Fe₂SrBa₃O₉ (P3̄m1)
functional: HSE06 hybrid DFT
magnetic moment: 0.00 μB/formula unit

NH₄I (P4/nmm)
functional: r2SCAN+D4
magnetic moment: 0.00 μB/formula unit

GdCaSeS (P4mm)
functional: r2SCAN meta-GGA
remark: not the ground state
magnetic moment: 7.15 μB/formula unit

Zn₂Ac (Imma)
functional: r2SCAN meta-GGA
magnetic moment: 0.00 μB/formula unit

Hg₃Tl₂Ge₂Se₈ (P222)
functional: r2SCAN+rVV10
magnetic moment: 0.00 μB/formula unit

SnCr₂CoO₆ (R3)
functional: HSE06 hybrid DFT
remark: another spin order may be lower
magnetic moment: 3.0 μB/formula unit

ZnCoPO₅H (P1̄)
functional: r2SCAN+U
magnetic moment: 0.00 μB/formula unit

filled beta-manganese Co₂Mo₃N
functional: r2SCAN meta-GGA
magnetic moment: 2.97 μB/formula unit

Ta3SiC (Cmcm)
functional: r2SCAN meta-GGA
magnetic moment: 0.00 μB/formula unit

Zr₆BeCl₁₂ (P1̄)
functional: r2SCAN meta-GGA
magnetic moment: 0.00 μB/formula unit

NiSn3S6 (C2/m)
functional: r2SCAN meta-GGA
magnetic moment: 0.00 μB/formula unit

MnP-type PtSi
functional: r2SCAN+rVV10
magnetic moment: 0.00 μB/formula unit

Cs5Ni2FeO6 (I-42d)
functional: PBE+U
remark: another spin order may be lower
magnetic moment: 0.99 μB/formula unit

ErMnGa (Pnma)
functional: r2SCAN meta-GGA
remark: 4f moments left out
magnetic moment: 0.00 μB/formula unit

IrSmGe (Pnma)
functional: DFT (PBE)
remark: 4f moments left out
magnetic moment: 0.00 μB/formula unit

Tl₃CsCl₄ (P4/mmm)
functional: r2SCAN+rVV10
magnetic moment: 0.00 μB/formula unit

Pt₆FeMn (P4/mmm)
functional: DFT (PBEsol)
magnetic moment: 8.85 μB/formula unit

V₆O₇ (Fm3̄m)
functional: r2SCAN meta-GGA
magnetic moment: 0.25 μB/formula unit

BiTeSe₄ (P2/m)
functional: optB86b-vdW
magnetic moment: 0.00 μB/formula unit

Hf4Sb5Te3 (Pmm2)
functional: r2SCAN meta-GGA
magnetic moment: 0.00 μB/formula unit

PbCaBa (Pnma)
functional: r2SCAN+rVV10
magnetic moment: 0.00 μB/formula unit

Sn₃Ca₉Na₂O₄ (Cmmm)
functional: r2SCAN+rVV10
magnetic moment: 0.00 μB/formula unit

LuNa₃F₆ (R3)
functional: r2SCAN meta-GGA
magnetic moment: 0.00 μB/formula unit

CoLiF₄ (P2₁/c)
functional: PBE0
remark: not the ground state
magnetic moment: 4.00 μB/formula unit